First-principles data

SrMg3Al8 (P3m1) was studied in r²SCAN, where its CIELAB lightness equals 90, its CIE 1976 a* coordinate equals 1, its b* coordinate in CIELAB colour space equals -1 and its CIELAB chroma C* equals 1.

HfCuZn11 (C2/m) was studied in r²SCAN, where its CIELAB lightness equals 80, its CIE 1976 a* coordinate equals 1, its b* coordinate in CIELAB colour space equals -3 and its CIELAB chroma C* equals 3.

YMg5 (P-62m) was studied in r²SCAN, where its CIELAB lightness equals 87, its CIE 1976 a* coordinate equals -2, its b* coordinate in CIELAB colour space equals -2 and its CIELAB chroma C* equals 3.

Y4MgZn2Al (R-3m) was studied in r²SCAN, where its CIELAB lightness equals 78, its CIE 1976 a* coordinate equals -2, its b* coordinate in CIELAB colour space equals 0.00 and its CIELAB chroma C* equals 2.

Within r²SCAN, Y3As2P (P-3m1) is found to have a CIELAB lightness of 66, a CIE 1976 a* coordinate of 1, a b* coordinate in CIELAB colour space of 0.00 and a CIELAB chroma C* of 1.

Within r²SCAN, Pd2Pt6Al (P42/mnm) is found to have a CIELAB lightness of 87, a CIE 1976 a* coordinate of 0.00, a b* coordinate in CIELAB colour space of 5 and a CIELAB chroma C* of 5.

BaBiSb (P21/m) was studied in r²SCAN+rVV10, where its CIELAB lightness equals 75, its CIE 1976 a* coordinate equals -2, its b* coordinate in CIELAB colour space equals 1 and its CIELAB chroma C* equals 2.

Within r²SCAN, YZrCu4Si4 (P4/mmm) is found to have a CIELAB lightness of 78, a CIE 1976 a* coordinate of -1, a b* coordinate in CIELAB colour space of 4 and a CIELAB chroma C* of 4.

SrLaGa4 (P6/mmm) was studied in r²SCAN, where its CIELAB lightness equals 72, its CIE 1976 a* coordinate equals 5, its b* coordinate in CIELAB colour space equals -2 and its CIELAB chroma C* equals 5.

Within r²SCAN, MgPd6Au2 (C2/m) is found to have a CIELAB lightness of 83, a CIE 1976 a* coordinate of 1, a b* coordinate in CIELAB colour space of 4 and a CIELAB chroma C* of 4.

Within r²SCAN, Sr2AgIn6 (C2/m) is found to have a CIELAB lightness of 85, a CIE 1976 a* coordinate of 1, a b* coordinate in CIELAB colour space of -1 and a CIELAB chroma C* of 2.

La3Au9Sn2 (Immm) was studied in r²SCAN, where its CIELAB lightness equals 82, its CIE 1976 a* coordinate equals 0.00, its b* coordinate in CIELAB colour space equals 11 and its CIELAB chroma C* equals 11.